Calculations on V₁₅N₁₆ (P6̄m2, no. 187) with r²SCAN yield a density of 6.23 g/cm3, a formation energy with respect to competing phases of 55 meV per atom, a cohesive energy per atom of 5.99 eV atom⁻¹ and a density of states at the Fermi level of 0.18 per eV per atom.
Calculations on CaAg2Au4 (I4/mmm) with r²SCAN yield a density of 12.65 g/cm3, a formation energy with respect to competing phases of 6 meV per atom, a cohesive energy per atom of 3.45 eV atom⁻¹ and a density of states at the Fermi level of 0.33 per eV per atom.
With r²SCAN, we obtain for V₃Ni₉Cu₃Ga (P2₁/m, no. 11) a density of 8.76 g/cm3, a formation energy with respect to competing phases of 30 meV per atom, a cohesive energy per atom of 4.58 eV atom⁻¹ and a density of states at the Fermi level of 0.52 per eV per atom.
With r²SCAN, we obtain for Ca₆HfSe₅S₃ (Fmm2, no. 42) a density of 3.864 g/cm3, a nearest-neighbor distance averaged over all atoms of 2.768 angstrom, a unit cell dimension a of 11.52 angstrom, a lattice parameter b of 11.68 angstrom, a lattice parameter c of 11.62 angstrom and a S–neighbour distance averaged over the 5 closest atoms of 2.837 angstrom.
With r²SCAN, we obtain for La2TeO6 (P21) a density of 5.97 g/cm3, a formation energy with respect to competing phases of 28 meV per atom and a cohesive energy per atom of 5.73 eV atom⁻¹.
With r²SCAN+rVV10, we obtain for Pt₂GaSe₅F (Cm, no. 8) a density of 7.83 g/cm3, a formation energy with respect to competing phases of 25 meV per atom, a cohesive energy per atom of 4.13 eV atom⁻¹ and a density of states at the Fermi level of 0.03 per eV per atom.
With r²SCAN, we obtain for Y₂MgO₄ (Cmc2₁, no. 36) a density of 5.07 g/cm3, a formation energy with respect to competing phases of 127 meV per atom and a cohesive energy per atom of 6.53 eV atom⁻¹.
Calculations on hexagonal CsMgCl3 (P63/mmc) with HSE yield a density of 2.985 g/cm3, a nearest-neighbor distance averaged over all atoms of 2.739 angstrom, a unit cell dimension a of 7.386 angstrom, a lattice parameter c of 6.207 angstrom and an average of the 2 shortest interatomic distances from the Cl site of 2.499 angstrom. In the lab, CsMgCl3 (P63/mmc) shows a density of 3.07 g/cm³ (hexagonal, CsNiCl3 type, single crystal, directly measured density) and a = 7.269, c = 6.187 Å (hexagonal, CsNiCl3 type, single crystal, X-ray diffraction).